{"compound": "V4C2SbAs", "space_group": "P-6m2", "method": "r²SCAN", "states at Fermi level with spin-orbit coupling [per eV per atom]": 0.40}
{"compound": "In2V3Cl8", "space_group": "C2/m", "method": "HSE", "calculated least direct gap [eV]": 3.28}
{"compound": "2H-WTe2", "method": "HSE", "net moment [μB/atom]": 0.0}
{"compound": "Nb5Al2C3", "space_group": "R-3m", "method": "r²SCAN", "superconducting gap [meV]": 0.027, "London penetration depth [nm]": 69, "coherence length [nm]": 2500, "Sommerfeld coefficient with phonon enhancement [mJ/(K² mol of formula units)]": 9.4, "states of both spins at Fermi level [per eV per atom]": 0.29, "plasma energy [eV]": 3.3}
{"compound": "DyH2(111) [Fm-3m]/SnF3(111) [Fm-3m] interface", "method": "r2SCAN+rVV10", "remark": "this method failed a lab check: work of separation", "work of separation [J/m²]": 2.96}
{"compound": "AcH2", "space_group": "Fm-3m", "method": "r²SCAN", "interband ε2 (3 eV)": 2.6, "interband ε2 (5 eV)": 2.8}
{"compound": "Cs2GaNpCl6", "space_group": "Fm-3m", "method": "r2SCAN+rVV10", "energy above hull [meV/atom]": 110, "cohesive energy [eV/atom]": 3.82, "density [g/cm³]": 3.79, "formation energy with spin-orbit coupling [eV/atom]": -2.066}
{"compound": "Nb4O5", "space_group": "P42/nmc", "system": "neutral V_Nb defect, μ_Nb at the Nb-rich limit", "method": "r²SCAN", "unrelaxed formation energy [eV]": 5.80, "change of net moment [μB]": 1}